formula, space group, theory, result
ordered Hf₀.₅Ti₀.₅Sb₀.₅P₀.₅, P6̄m2, r2SCAN, energy above hull 5 meV/atom; cohesive energy 5.30 eV/atom; states at Fermi level 0.29 per eV per atom; unenhanced Sommerfeld coefficient 1.34 mJ/(mol K²); density 8.16 g/cm³; formation energy with spin-orbit coupling -1.055 eV/atom
ScRh3Al2, P-3m1, r2SCAN, energy above hull 6 meV/atom; cohesive energy 5.75 eV/atom; states at Fermi level 0.17 per eV per atom; unenhanced Sommerfeld coefficient 2.34 mJ/(mol K²); density 7.92 g/cm³
PtAsTe, P213, r2SCAN, energy above hull 136 meV/atom; cohesive energy 3.98 eV/atom; states at Fermi level 0.50 per eV per atom; unenhanced Sommerfeld coefficient 3.54 mJ/(mol K²); density 10.25 g/cm³; formation energy with spin-orbit coupling -0.349 eV/atom
TiIr4Zn2Ge, P4/mmm, r2SCAN, energy above hull 35 meV/atom; cohesive energy 5.52 eV/atom; states at Fermi level 0.26 per eV per atom; unenhanced Sommerfeld coefficient 4.96 mJ/(mol K²); density 15.26 g/cm³; formation energy with spin-orbit coupling -0.498 eV/atom
Ta₄V₂Si₅, Ibam, r2SCAN, energy above hull 12 meV/atom; cohesive energy 6.48 eV/atom; states at Fermi level 0.54 per eV per atom; unenhanced Sommerfeld coefficient 13.9 mJ/(mol K²); density 10.11 g/cm³; formation energy with spin-orbit coupling -0.616 eV/atom
Y₁₂MgNi₆, Im3̄, r2SCAN, energy above hull 6 meV/atom; cohesive energy 4.41 eV/atom; states at Fermi level 1.20 per eV per atom; unenhanced Sommerfeld coefficient 53.6 mJ/(mol K²); density 5.12 g/cm³
La₄AuPS₂, P2/m, r²SCAN+rVV10, energy above hull 90 meV/atom; cohesive energy 5.65 eV/atom; states at Fermi level 0.66 per eV per atom; unenhanced Sommerfeld coefficient 12.48 mJ/(mol K²); density 6.53 g/cm³; formation energy with spin-orbit coupling -1.858 eV/atom
RaSrCu₂O₄, P4/mmm, r2SCAN, energy above hull 51 meV/atom; cohesive energy 4.60 eV/atom; states at Fermi level 0.06 per eV per atom; unenhanced Sommerfeld coefficient 1.20 mJ/(mol K²); density 7.20 g/cm³; formation energy with spin-orbit coupling -1.797 eV/atom